When Sn on Se's site in 2H-WSe2 [P63/mmc] is calculated with r2SCAN+rVV10 with HSE06 band edges, the donor level (0/+) above E_v is 0.10 eV, the donor level (0/+) below E_c is 1.40 eV, the acceptor level (-/0) above E_v is 0.63 eV, the acceptor level (-/0) below E_c is 0.87 eV, the double acceptor level (2-/-) above E_v is 1.07 eV and the double acceptor level (2-/-) below E_c is 0.43 eV.

We ran r2SCAN with HSE06 band edges on chlorine replacing fluorine in trigonal K2GeF6 [P-3m1] (remark: further charges may be stable) and found that its double donor level (+/2+) above E_v is 1.08 eV, its double donor level (+/2+) below E_c is 7.66 eV, its donor level (0/+) above E_v is 1.86 eV and its donor level (0/+) below E_c is 6.88 eV.

When oxygen replacing nitrogen in monoclinic C6H5Cu2N5 [P21/c] (site 4e at 0.29 0.06 0.78) is calculated with r2SCAN+rVV10 with HSE06 band edges (remark: further charges may be stable), the donor level (0/+) above E_v is 2.00 eV and the donor level (0/+) below E_c is 1.00 eV.

When an arsenic vacancy in cubic ordered InAs0.25P0.75 [P-43m] is calculated with hybrid DFT (HSE06) (remark: further charges may be stable), the transition level (-/+) above E_v is 0.92 eV and the transition level (-/+) below E_c is 0.22 eV.

We ran r2SCAN with HSE06 band edges on an arsenic vacancy in orthorhombic Ga2Ca5As6 [Pbam] (site 4h at 0.02 0.41 0.5) and found that its donor level (0/+) above E_v is 0.34 eV, its donor level (0/+) below E_c is 0.36 eV, its acceptor level (-/0) above E_v is 0.40 eV and its acceptor level (-/0) below E_c is 0.31 eV.

We ran hybrid DFT (HSE06) on aluminum replacing hafnium in tetragonal HfMgN2 [I41/amd] and found that its acceptor level (-/0) above E_v is 0.00 eV and its acceptor level (-/0) below E_c is 1.78 eV.

We ran r2SCAN with HSE06 band edges on antisite gallium on the cadmium sublattice in rhombohedral Ga4CdP4S [R3m] (remark: further charges may be stable) and found that its transition level (-/+) above E_v is 1.96 eV and its transition level (-/+) below E_c is 0.40 eV.

When As on S's site in RhSnS [P21/c] is calculated with r2SCAN with HSE06 band edges, the acceptor level (-/0) above E_v is 0.01 eV and the acceptor level (-/0) below E_c is 0.55 eV.

When oxygen replacing arsenic in hexagonal Zn2Rb2AsP [P-6m2] is calculated with r2SCAN+rVV10 with HSE06 band edges (remark: further charges may be stable), the transition level (-/+) above E_v is 1.00 eV and the transition level (-/+) below E_c is 0.18 eV.

We ran hybrid DFT (HSE06) on a magnesium self-interstitial in monoclinic Mg3Ba2F10 [C2/m] (remark: further charges may be stable) and found that its double donor level (+/2+) above E_v is 8.33 eV, its double donor level (+/2+) below E_c is 1.16 eV, its donor level (0/+) above E_v is 8.50 eV and its donor level (0/+) below E_c is 0.98 eV.

When antisite indium on the antimony sublattice in monoclinic InSbO4 [P21/c] is calculated with DD-RSH-CAM (remark: further charges may be stable), the acceptor level (-/0) above E_v is 1.16 eV, the acceptor level (-/0) below E_c is 2.86 eV, the double acceptor level (2-/-) above E_v is 2.71 eV and the double acceptor level (2-/-) below E_c is 1.31 eV.

We ran hybrid DFT (HSE06) on tungsten replacing silicon in 4H-SiC (site 2a at 0 0 0) and found that its double donor level (+/2+) above E_v is 1.01 eV, its double donor level (+/2+) below E_c is 2.13 eV, its donor level (0/+) above E_v is 1.66 eV, its donor level (0/+) below E_c is 1.48 eV, its acceptor level (-/0) above E_v is 3.13 eV and its acceptor level (-/0) below E_c is 0.01 eV. Experimentally, SiC (4H, P63mc) has a defect level below the conduction band of 1.45 eV (for W, deep donor (+/0), approximate optical photoionization threshold, photo-induced absorption threshold).

We ran hybrid DFT (HSE06) on Sb on Sn's site in Ag2ZnSnS4 [I-4] and found that its donor level (0/+) above E_v is 1.19 eV, its donor level (0/+) below E_c is 0.44 eV, its acceptor level (-/0) above E_v is 1.58 eV and its acceptor level (-/0) below E_c is 0.05 eV.

We ran r2SCAN+rVV10 with HSE06 band edges on nitrogen replacing selenium in hexagonal MoWTe2Se2 [P-6m2] and found that its acceptor level (-/0) above E_v is 0.07 eV and its acceptor level (-/0) below E_c is 0.98 eV.

We ran hybrid DFT (HSE06) on nitrogen replacing oxygen in orthorhombic ordered Sn0.875Ge0.125O2 [Immm] (site 8l at 0 0.19 0.38) (remark: further charges may be stable) and found that its acceptor level (-/0) above E_v is 2.46 eV and its acceptor level (-/0) below E_c is 0.37 eV.

When arsenic replacing tellurium in orthorhombic K2Te3 [Pnma] (site 4c at 0.38 0.25 0.19) is calculated with hybrid DFT (HSE06), the acceptor level (-/0) above E_v is 0.95 eV and the acceptor level (-/0) below E_c is 0.31 eV.

When carbon replacing oxygen in triclinic SrGeO3 [P-1] (site 2i at 0.31 0.63 0.67) is calculated with hybrid DFT (HSE06) (remark: further charges may be stable), the double acceptor level (2-/-) above E_v is 3.66 eV and the double acceptor level (2-/-) below E_c is 1.59 eV.

When lithium replacing strontium in NASICON-type SrZr4P6O24 is calculated with r2SCAN with HSE06 band edges (remark: further charges may be stable), the acceptor level (-/0) above E_v is 1.38 eV and the acceptor level (-/0) below E_c is 5.03 eV.

We ran r2SCAN+rVV10 with HSE06 band edges on Se on As's site in Sr2MgAs2 [Cmc21] (site 4a at 0 0.44 0.8) (remark: further charges may be stable) and found that its donor level (0/+) above E_v is 1.82 eV and its donor level (0/+) below E_c is 0.03 eV.

We ran hybrid DFT (HSE06) on Si on Ga's site in Sr2GaNbO6 [I4/m] (remark: further charges may be stable) and found that its donor level (0/+) above E_v is 4.33 eV and its donor level (0/+) below E_c is 0.63 eV.

When a pair made of a tellurium vacancy and a tellurium vacancy in zinc blende CdTe [F-43m] is calculated with DFT (r2SCAN), the transition level (2+/4+) above E_v is 0.07 eV and the transition level (0/2+) above E_v is 0.77 eV.

We ran hybrid DFT (HSE06) on antisite antimony on the oxygen sublattice in tetragonal ZnLaSbO [P4/nmm] (remark: further charges may be stable) and found that its transition level (-/+) above E_v is 0.41 eV and its transition level (-/+) below E_c is 0.17 eV.

When nitrogen replacing oxygen in monoclinic Al4Sc2Sr6O15 [C2] (site 4c at 0.24 0.3 0.23) is calculated with r2SCAN with HSE06 band edges, the donor level (0/+) above E_v is 1.39 eV, the donor level (0/+) below E_c is 4.39 eV, the acceptor level (-/0) above E_v is 2.42 eV and the acceptor level (-/0) below E_c is 3.36 eV.

When a bromine vacancy in tetragonal AlCuBr4 [P-42c] is calculated with r2SCAN+rVV10 with HSE06 band edges (remark: further charges may be stable), the transition level (-/+) above E_v is 1.86 eV and the transition level (-/+) below E_c is 2.12 eV.

When nitrogen replacing sulfur in tetragonal ordered Mg0.2Cd0.8S [I-4] (site 8g at 0.1 0.81 0.76) is calculated with hybrid DFT (HSE06) (remark: further charges may be stable), the double donor level (+/2+) above E_v is 0.47 eV, the double donor level (+/2+) below E_c is 2.12 eV, the transition level (-/+) above E_v is 0.75 eV and the transition level (-/+) below E_c is 1.83 eV.

We ran r2SCAN with HSE06 band edges on a tin self-interstitial in antiperovskite SnCa3O (remark: further charges may be stable) and found that its double acceptor level (2-/-) above E_v is 0.26 eV and its double acceptor level (2-/-) below E_c is 0.11 eV.

When a calcium vacancy in cubic In2Ca3Si3O12 [Ia-3d] is calculated with r2SCAN with HSE06 band edges (remark: further charges may be stable), the double acceptor level (2-/-) above E_v is 2.20 eV and the double acceptor level (2-/-) below E_c is 3.47 eV.

When Cu vacancy in CuPdSbS3 [P212121] is calculated with hybrid DFT (HSE06), the acceptor level (-/0) above E_v is 0.03 eV and the acceptor level (-/0) below E_c is 1.32 eV.

When vanadium replacing magnesium in hexagonal MgNa6S4 [P63mc] is calculated with r2SCAN with HSE06 band edges, the triple donor level (2+/3+) above E_v is 0.10 eV, the triple donor level (2+/3+) below E_c is 3.46 eV, the double donor level (+/2+) above E_v is 0.81 eV, the double donor level (+/2+) below E_c is 2.75 eV, the donor level (0/+) above E_v is 2.69 eV and the donor level (0/+) below E_c is 0.87 eV.

We ran r2SCAN with HSE06 band edges on nitrogen replacing oxygen in rhombohedral PtZnSr3O6 [R-3c] and found that its acceptor level (-/0) above E_v is 1.85 eV and its acceptor level (-/0) below E_c is 2.54 eV.

We ran DD-RSH-CAM on an oxygen vacancy in orthorhombic V2O5 [Cmcm] (remark: further charges may be stable; From another starting structure this defect rearranged the whole cell, so a lower form exists, its energies are upper limits, and its levels may be wrong) and found that its double donor level (+/2+) above E_v is 3.09 eV, its double donor level (+/2+) below E_c is 2.28 eV, its donor level (0/+) above E_v is 5.06 eV and its donor level (0/+) below E_c is 0.30 eV.

We ran r2SCAN with HSE06 band edges on a tantalum self-interstitial in trigonal Ta2BaO6 [P-31m] and found that its double donor level (+/2+) above E_v is 4.30 eV and its double donor level (+/2+) below E_c is 1.63 eV.